Calculations on Al4NiCaGe2 in R-3m, rhombohedral with PET-OMat-S (machine-learned potential) yield a unit-cell volume (hexagonal axes) of 462.9 Å³ and a number of formula units Z of 3.
With optB88-vdW, we obtain for Zn3HgS2Te2 in P3m1, trigonal a unit-cell volume of 213.2 Å³, a number of formula units Z of 1 and a volume per atom of 26.65 Å³.
With HSE06, we obtain for Ga2AlB2P5 in Cm a unit-cell volume (Z = 2) of 330.1 Å³.
With r2SCAN, we obtain for Zr5Ga3 in P63/mcm a unit-cell volume of 327.0 Å³ and a number of formula units Z of 2.
Calculations on CoZr2Sb in P2_1/m, monoclinic with HSE06 yield a unit-cell volume (Z = 2) of 156.5 Å³.
With r2SCAN, we obtain for Ta3In2S6 in P-62m, hexagonal a unit-cell volume of 233.6 Å³ and a number of atoms in the cell of 11.
With r2SCAN+U, we obtain for LiFe(AsO4)(OH) in P-1 a unit-cell volume (18 atoms) of 187.7 Å³.
With r2SCAN, we obtain for Nb2V in I4/mmm, tetragonal a unit-cell volume (Z = 2) of 98.80 Å³.
With r2SCAN, we obtain for ScZnHgCuTe4 in I-4, tetragonal a unit-cell volume of 497.8 Å³ and a number of formula units Z of 2.
With r2SCAN, we obtain for RbO3Br in R3m a unit-cell volume (hexagonal axes, Z = 3) of 268.2 Å³.
Calculations on NaCl-type RbI with rSCAN yield a unit-cell volume of 406.4 Å³ and a number of formula units Z of 4.
Calculations on NiCo2Pd3Si3 in Pm, monoclinic with PBEsol yield a unit-cell volume of 111.7 Å³, a number of formula units Z of 1 and a volume per atom of 12.41 Å³.
Calculations on Mg3P2 in Pn-3m, cubic with PW91 yield a unit-cell volume of 217.8 Å³ and a number of formula units Z of 2.
With MACE-MPA-0 (machine-learned potential), we obtain for SnHfSrPbO6 in Pmmm, orthorhombic a unit-cell volume (10 atoms) of 140.7 Å³ and a volume per atom of 14.07 Å³.
With r2SCAN, we obtain for Ni5Co12Sc7 in P-43m, cubic a unit-cell volume (24 atoms) of 319.9 Å³ and a volume per atom of 13.33 Å³.
Calculations on LaSnO in P-3m1 with HSE06 yield a unit-cell volume of 142.3 Å³ and a number of formula units Z of 2.
Calculations on NbTi3C3 in Cmcm, orthorhombic with r2SCAN yield a unit-cell volume (Z = 4) of 326.8 Å³ and a volume per atom of 11.67 Å³.
Calculations on IrPd2Ni3Si3 in Amm2 with PET-OMat-S (machine-learned potential) yield a unit-cell volume of 227.7 Å³, a number of atoms in the cell of 18 and a volume per atom of 12.65 Å³.
With SevenNet-0+D3(BJ) (machine-learned potential), we obtain for Al2BP3 in Imm2 a unit-cell volume of 204.0 Å³ and a number of formula units Z of 2.
Calculations on HfTiIr in Imma with r2SCAN yield a unit-cell volume of 206.0 Å³ and a number of formula units Z of 4.
Calculations on Nb4Cd3 in I4/mmm with PET-OMat-S (machine-learned potential) yield a unit-cell volume (Z = 2) of 280.7 Å³.
Calculations on Ba2Hf2P3Br3 in P-6m2 with PBEsol yield a unit-cell volume (Z = 1) of 263.5 Å³.
Calculations on zinc-blende GaSb in F-43m with MS2 yield a unit-cell volume (Z = 4) of 227.9 Å³.
Calculations on GaP in P42/mnm with SevenNet-l3i5 (machine-learned potential) yield a unit-cell volume of 177.0 Å³ and a number of atoms in the cell of 8.